First-principles data

Task: estimate the r2SCAN result for Mg2PdAl3 [P63/mmc].
Answer: bare plasma frequency ωpl 5.27 eV, RMS Fermi velocity 8.56 ×10⁵ m/s, ρ·λ 15.8 ×10⁻¹⁶ Ω m², min. plasma freq. 4.97 eV, largest principal value of ωp 5.41 eV and figure of merit ρλ along the optimal transport axis 15.3 ×10⁻¹⁶ Ω m²

Task: estimate the r2SCAN result for SrCuF5 [C2/c].
Answer: magnitude of CQ(Cu) 44.5 MHz and highest Cu NQR frequency 24.9 MHz

Task: estimate the HSE06 result for C5H11CoNO7S [P21].
Answer: ion-clamped dielectric constant 2.60, refractive index n 1.61, n_max − n_min 0.053, R (below Eg) 0.055 and clamped-ion polarisability 19.3 Å³ per formula unit

Task: estimate the r2SCAN result for BaSrCaSeO6 [F-43m].
Answer: max. EO coefficient rij 0.73 pm/V, largest EO figure of merit n³r 5.24 pm/V, max. EO figure of merit n³r/εr (εr parallel to the field) 0.28 pm/V and refractive index n 1.931

Q: What does r2SCAN give for Pd4Cu4Au [I4/mmm]?
A: The DOS at the Fermi level is 0.50 per eV per atom.

Q: What does r2SCAN shifted to the HSE06 gap give for La11Mn3C18 [R-3]?
A: The long-wavelength limit of the optical refractive index n∞ is 4.21, the ion-clamped dielectric constant is 17.7, the index of refraction at 589 nm is 4.46, the birefringence Δn at long wavelengths is 0.823, the refractive-index anisotropy at 589 nm is 1.136 and the direct-transition absorption onset at α = 1 × 10⁴ cm⁻¹ is 0.90 eV.

Q: What does r2SCAN give for YTiAs [I4/mmm]?
A: The orbital-resolved DOS at EF for Y 4d (eV⁻¹ per Y atom) is 0.80, the orbital-resolved DOS at EF for Ti 3d (eV⁻¹ per Ti atom) is 0.84, the orbital-resolved DOS at EF for As 4s (eV⁻¹ per As atom) is 0.003 and the orbital-resolved DOS at EF for As 4p (eV⁻¹ per As atom) is 0.047.

Task: estimate the r2SCAN result for NiAlGa [Amm2].
Answer: ΔHf -0.4 eV/atom

Q: What does r2SCAN+rVV10 give for silicon aluminum magnesium oxide glass (Al/(Si+Al+Mg) = 0.34, Mg/(Si+Al+Mg) = 0.17) (remark: a learned potential made the glass)?
A: The Born effective charge averaged over Al atoms is 2.72 e, the Born effective charge averaged over Mg atoms is 2.03 e, the Born effective charge averaged over O atoms is -1.69 e and the Born effective charge averaged over Si atoms is 3.14 e.

Q: What does r2SCAN+rVV10 give for Sr4CaY3Te8 [R-3m]?
A: The imaginary part of the dielectric constant due to interband transitions at 3 eV is 2.4 and the imaginary part of the dielectric constant due to interband transitions at 5 eV is 8.5.

Q: What does r2SCAN give for Rb2YPuO6 [Fm-3m] (at 300 kelvin)?
A: The cubic anharmonic force as a percentage of the harmonic force at classical thermal displacements is 15, the Γ_4ph as a percentage of Γ_total for heat-carrying phonons is 11 and the percentage contribution of tunneling to thermal conductivity is 3.

Q: What does r2SCAN with HSE06 band edges give for an O vacancy (V_O) in dicalcium hexaborate (Ca2B6O11) [P21/c] (4e (0.07, 0.2, 0.15), under optimal growth conditions for forming this defect) (remark: further charges may be stable)?
A: The E_f(q = +2, EF = E_VBM) is -5.40 eV, the E_f(q = +1, EF = E_VBM) is -1.39 eV and the E_f(q = 0, EF = E_VBM) is 2.10 eV.

Task: estimate the HSE06 + SOC result for holes in Ba3(BO3)P [P63/mmc].
Answer: 600 K Seebeck coefficient when doped to 1e+18 carriers per cubic centimeter 691 μV/K, 600 K Seebeck coefficient when doped to 1e+19 carriers per cubic centimeter 492 μV/K, 600 K Seebeck coefficient when doped to 1e+20 carriers per cubic centimeter 293 μV/K and 600 K Seebeck coefficient when doped to 1e+21 carriers per cubic centimeter 87 μV/K

Q: What does PBEsol+DMFT give for NaMoTl2F6 [Fm-3m]?
A: The maximum long-time d-shell magnetic moment in the paramagnetic phase is 2.852 μB and the maximum short-time (τ = 0) d-shell moment is 2.951 μB.

Task: estimate the r2SCAN + SOC result for electrons in magnesium pyrovanadate (Mg2V2O7) [C2/c].
Answer: 900 K Seebeck coefficient when doped to 1e+18 carriers per cubic centimeter -815 μV/K, 900 K Seebeck coefficient when doped to 1e+19 carriers per cubic centimeter -617 μV/K, 900 K Seebeck coefficient when doped to 1e+20 carriers per cubic centimeter -418 μV/K and 900 K Seebeck coefficient when doped to 1e+21 carriers per cubic centimeter -219 μV/K

Task: estimate the HSE06 result for the Ca-Mg pair (Ca_Hf–Mg_Hf) in monoclinic hafnium oxide (remark: Ca_Hf–Mg_Hf(-4) may not be converged).
Answer: binding energy for Ca_Hf⁻² + Mg_Hf⁻² → (Ca_Hf-Mg_Hf)⁻⁴ (isolated defects minus complex) -0.67 eV

Q: What does r2SCAN give for Sr3Ir2As4 [C2/m]?
A: The nearest-neighbour Ir–As distance is 2.43 Å and the nearest-neighbour Sr–As distance is 3.05 Å.

Task: estimate the optB88-vdW result for TaAgCu [P4/nmm].
Answer: mean atomic volume 16 A^3/atom

Q: What does r2SCAN give for V6Rh12Zn [R-3]?
A: The orbital-resolved DOS at EF for V 3d (eV⁻¹ per V atom) is 1.24, the orbital-resolved DOS at EF for Rh 4d (eV⁻¹ per Rh atom) is 0.54 and the orbital-resolved DOS at EF for Zn 3d (eV⁻¹ per Zn atom) is 0.020.

Task: estimate the LDA result for W4CoCuAl10 [P4/mmm].
Answer: DOS within ~0.4 eV of EF 0.388 states/eV per atom, near-EF spin polarization -32.54 % and largest local spin magnetic moment μ_spin 1.146 μB

Q: What does r2SCAN shifted to the HSE06 gap give for KMg2Cl5 [Cmcm]?
A: The direct-transition absorption onset at α = 1 × 10⁴ cm⁻¹ is 6.45 eV, the calculated absorption onset relative to the band gap is 0.39 eV, the direct-transition absorption onset at α = 10 × 10⁴ cm⁻¹ is 7.29 eV, the direct optical absorption coefficient α at λ = 589 nm is 0.00 per μm and the ideal solar conversion efficiency of a 0.5 micron thick PV cell without phonon-assisted absorption is 0.0 %.

Task: estimate the r2SCAN + SOC result for lutetium tritelluride (LuTe3) [Cmcm] (remark: The undoped crystal's own electrons and holes change the coefficient by 10 μV/K or more up to 10²⁰ per cm³ at 300 K, up to 10²¹ at 600 K and up to 10²¹ at 900 K, and the second set's often at heavier doping and lower temperature too. Those values, of which some even have their sign reversed, hang on the overlap, and on giving electrons and holes the same relaxation time. r2SCAN can close a real gap).
Answer: undoped c-axis Seebeck coefficient at 300 K -4 μV/K, undoped c-axis Seebeck coefficient at 600 K -7 μV/K and undoped c-axis Seebeck coefficient at 900 K -10 μV/K

Task: estimate the r2SCAN result for Mn3Pd4Ge [I4/mmm].
Answer: nearest-neighbour Mn–Pd distance 2.69 Å and nearest-neighbour Pd–Ge distance 2.69 Å

Q: What does r2SCAN give for Mg8Pt2Sn [C2/m]?
A: The DOS at EF with SOC is 0.33 per eV per atom.

Q: What does r2SCAN give for ziesite (copper pyrovanadate) (at 300 kelvin)?
A: The median vg (heat carriers) is 2.4 km/s.

Q: What does HSE06 give for Ta2IrO6 [P-3m1]?
A: The mean atomic volume is 10 A^3/atom.

Q: What does optPBE-vdW give for a (101)-oriented surface of Zr4CoPd [P4/mcc] (slab thickness = 8.3 Å)?
A: The vacuum work function is 3.7 eV.

Q: What does r2SCAN+rVV10 give for KMgPO4·6H2O [Pmn21]?
A: The K 3p orbital occupancy per atom is 6.0, the normalized first moment of the occupied K 3p projected density of states about the VBM is -11.38 eV, the H 1s orbital occupancy per atom is 0.4, the normalized first moment of the occupied H 1s projected density of states about the VBM is -6.67 eV, the P 3p orbital occupancy per atom is 1.1 and the normalized first moment of the occupied P 3p projected density of states about the VBM is -4.27 eV.

Task: estimate the PBEsol result for ScAgZnSn [Pmmm].
Answer: mean atomic volume 19 A^3/atom

Q: What does an optimally tuned hybrid with spin-orbit coupling give for chalcostibite copper antimony disulfide (after r2SCAN+rVV10 structural relaxation)?
A: The calculated band-gap energy is 1.5 eV.
As measured, it has a band gap of 1.5 eV (approximate).

Q: What does r2SCAN+rVV10 give for the (101) surface of Rb2MoS4 [Pnma] (ending in 2 S over Rb)?
A: The energy of filled surface states above the top of the valence band is 0.38 eV and the azimuthally averaged tensile surface stress is 0.1 N/m.

Task: estimate the r2SCAN+rVV10 result for Zr9S2 (110) grown on RuAl2 (111) (remark: this method failed a lab check: work of separation).
Answer: ideal work of separation 3.54 J/m^2